Computed values

Calculations on Li2InICl2 (I-42m) with PET-MAD-S 1.6 (machine-learned potential) yield a unit-cell volume of 640.1 Å³ and a number of formula units Z of 4.
With PBE, we obtain for Li2CdSnS4 (Pmn21, No. 31) a unit cell volume of 378.2 Å³, a number of formula units Z of 2 and a volume per atom of 23.64 Å³.
Calculations on Al2TaN3O (Immm, No. 71) with HSE06 yield a unit cell volume of 166.9 Å³ and a number of formula units Z of 2.
Calculations on Zn2Ge (Fm-3m, No. 225) with LDA yield a unit-cell volume (Z = 4) of 202.3 Å³.
Calculations on HfWS8 (P422) with RPBE yield a unit cell volume (10 atoms) of 198.4 Å³.
With r²SCAN, we obtain for ScTa5 (P-62m) a unit cell volume (6 atoms) of 114.9 Å³.
With PBEsol, we obtain for CsTaF6 (R-3, No. 148) a unit cell volume (hexagonal axes, Z = 3) of 633.7 Å³ and a volume per atom of 26.40 Å³.
Calculations on Li3Ti3Ta5Ir8Si8 (Pmm2, No. 25) with r²SCAN yield a volume of the conventional unit cell (Z = 1) of 417.4 Å³.
Calculations on ScTaO4 (I-4m2, No. 119) with PBEsol yield a unit cell volume (12 atoms) of 156.6 Å³.
With bond-order (force field), we obtain for Cd3Zn2Te5 (Cm, No. 8) a unit cell volume (20 atoms) of 624.3 Å³.
With PBEsol, we obtain for La2AuO2 (I4/mmm, No. 139) a conventional cell volume (10 atoms) of 204.8 Å³.
Calculations on LaY4Pd5 (P4/mmm, No. 123) with r²SCAN yield a cell volume V (Z = 1) of 220.1 Å³.